Calculated properties

DFT-r2SCAN predicts that O6P2Pb (space group C2/m, monoclinic) has a computed band gap of 4.67 eV.
optPBE-vdW gives PtS6SnZr (space group P3m1, trigonal) (+1.5% shear deformation between [1-100] and [0001]) a computed band gap of 0.69 eV.
DFT-HSE06 gives Cl6Fr2KY (space group Fm-3m, cubic) a computed band gap of 6.40 eV.
r²SCANh gives HgLiO4P (space group P-42_1m, tetragonal) a computed band gap of 3.42 eV.
r²SCAN+rVV10 gives Cs2I5NaTeZr (space group I4, tetragonal) a computed band gap of 1.74 eV.
DFT-HSE06 predicts that BaF6Zn2 (space group P-31m, trigonal) has a computed band gap of 7.12 eV.
DFT-HSE06 predicts that Rb2USe3 (space group C2/m) has a computed band gap of 2.39 eV.
DFT-HSE06 gives the (100) surface of Pd8SbSe2 (space group C2/m) (13.9 Å film) a computed band gap of 0.00 eV.
DD-r²SCANH gives BaMg5P4 (space group P-3m1, trigonal) (under uniaxial strain of +2.25% in the [1-100] direction, other dimensions fixed) a computed band gap of 1.78 eV.
DFT-HSE06 predicts that DyI6Sb (space group C2, monoclinic) (remark: 4f levels left out) has a computed band gap of 3.02 eV.
HISS predicts that lithium niobite (LiNbO2) ((10-10) biaxial strain, ε = -2%) has a computed band gap of 2.55 eV.
DFT-HSE06 gives indium(III) telluride (space group P6_1, hexagonal) a computed band gap of 1.54 eV. In experiments on In2Te3 (F-43m), the band gap is 1.0 eV (298 K).
DFT-HSE06 gives Bi3Cs3S8Sn (space group R-3m, rhombohedral) a computed band gap of 1.74 eV.
PBEsol+SOC predicts that AlGaO8P2 (space group C2, monoclinic) has a computed band gap of 5.01 eV.
DFT (LDA) predicts that B2GaNP2 (space group P3m1, trigonal) has a computed band gap of 1.05 eV.
DFT-HSE06 gives CaSiSeO6 (space group P312) (on the lattice of CaGeSeO6) a computed band gap of 4.72 eV.
DFT-PBEsol gives InN6Sc2Y3 (space group P3m1, trigonal) a computed band gap of 0.42 eV.
DFT (LDA) predicts that CdNaSb (space group P4/nmm, tetragonal) (same cell size and shape as NaMgSb) (remark: doubtful: the gap is so narrow that the bands may be crossed or inverted) has a computed band gap of 0.03 eV.
r²SCAN+rVV10 predicts that Au7Zn (space group C2/m, monoclinic) has a computed band gap of 0.00 eV.
DFT-HSE06 predicts that Ir8Nb (100) (space group I4/mmm, tetragonal) (8.2 Å thick) has a computed band gap of 0.00 eV.
DFT-r2SCAN predicts that HgIn3Na4 (space group P-4m2, tetragonal) has a computed band gap of 0.00 eV.
DFT-r2SCAN predicts that europium thioaluminate (space group Fddd, orthorhombic) has a computed band gap of 0.94 eV.
r²SCAN+rVV10 gives Fe3InSn2 (space group P6/mmm, hexagonal) a computed band gap of 0.00 eV.
DFT-HSE06 gives O8RuS2Tl (space group C2/m, monoclinic) a computed band gap of 2.40 eV.
DFT-HSE06 predicts that Ag4C4N4STe3 (space group Pm, monoclinic) (+4.5% biaxial strain parallel to (001), zero out-of-plane strain) has a computed band gap of 2.66 eV.
G0W0 with spin-orbit coupling predicts that Pb3(BO3)2 (space group C2/m) has a computed band gap of 4.21 eV.
DFT-HSE06 gives Pb2Zr (space group P6_222, hexagonal) a computed band gap of 0.00 eV.
DFT-HSE06 gives ZnO (space group R3m) a computed band gap of 2.49 eV. As measured, ZnO (wurtzite, P63mc) has a band gap of 3.35 eV (300 K, direct).
DFT-HSE06 gives Li2BaGe (space group Pmmn) a computed band gap of 0.00 eV.
r²SCAN+rVV10 predicts that Al2BiAs (space group I-42d) has a computed band gap of 1.21 eV.
DFT-r2SCAN predicts that GdCuGe (space group P63/mmc) has a computed band gap of 0.00 eV.
DFT-HSE06 predicts that Bi5In2O12 (space group C2/m, monoclinic) has a computed band gap of 0.00 eV.